Simulation summary

SnSc₄AsTe₂ (P2/m) | r2SCAN | nearest neighbours (Sc–As): 2.76 Å | nearest neighbours (Sc–Sn): 2.84 Å | nearest neighbours (Sc–Te): 2.96 Å